formula	space group	theory	result
Ag3SbO4	P4122	DFT-r2SCAN	hole mass (in the ab plane) 2.8 m_e; hole mass (along c) 4.0 m_e
LiAu₂Br₅	P1	r2SCAN+rVV10	hole mass (at 17° from [1−10]) 0.55 m_e; hole mass (at 18° from the normal to the ab plane) 4.9 m_e; hole mass (at 8° from [110]) 11 m_e
CuBr₂	C2/m	r2SCAN+rVV10	hole mass (at 29° from the normal to the ab plane) 1.1 m_e; hole mass (along b) 1.5 m_e; hole mass (at 29° from a) 18 m_e
CaIn₂ZrO₆	R3	DFT-r2SCAN	hole mass (in the ab plane) 5.8 m_e; hole mass (along c) 5.8 m_e
Mn₂Cr(PO₄)₃	C2/c	r2SCAN+U	hole mass (at 3° from the normal to the bc plane) 2.0 m_e; hole mass (at 3° from c) 3.7 m_e; hole mass (along b) 4.2 m_e
CsBi(CO₃)₂	C2/c	DFT-r2SCAN	hole mass (at 18° from [10−1]) 6.8 m_e; hole mass (at 4° from [101]) 12 m_e; hole mass (along b) 25 m_e
Ba₂Cu₅F₁₄	C2/c	DFT-r2SCAN	hole mass (along b) 14 m_e
triclinic H₃BO₃	-	r2SCAN+rVV10	hole mass (at 17° from [111]) 7.3 m_e; hole mass (at 10° from [1−10]) 11 m_e; hole mass (at 13° from [10−1]) 13 m_e
Cr₃(P₂O₇)₂	P-1	r2SCAN+U	hole mass (at 4° from b) 22 m_e
RuMo₂S₄	P-1	DFT-r2SCAN	hole mass (at 11° from [01−1]) 0.55 m_e; hole mass (at 11° from [1−1−1]) 0.99 m_e; hole mass (at 21° from [111]) 3.3 m_e
C20H24N2O6S2	P-1	r2SCAN+rVV10	hole mass (at 16° from [01−1]) 3.3 m_e; hole mass (at 8° from [011]) 8.1 m_e; hole mass (at 2° from the normal to the bc plane) 48 m_e
CsH₅I₂O₆F₄	P2₁/c	DFT-r2SCAN	hole mass (along a) 0.85 m_e; hole mass (along b) 3.4 m_e; hole mass (along c) 17 m_e
hexagonal Y2O2S	P-3m1	DFT-r2SCAN	hole mass (in the ab plane) 0.80 m_e; hole mass (along c) 6.6 m_e
Bi₃BS₆	Cmc2₁	DFT-r2SCAN	hole mass (along c) 0.53 m_e; hole mass (along a) 2.0 m_e; hole mass (along b) 3.7 m_e
PmPdSbO₆	P-31c	DFT-r2SCAN	hole mass (in the ab plane) 6.0 m_e; hole mass (along c) 3.5 m_e
Bi₂(O₂)F₆	P2₁/c	DFT-r2SCAN	hole mass (at 14° from the normal to the ab plane) 3.2 m_e; hole mass (at 14° from a) 3.6 m_e; hole mass (along b) 7.7 m_e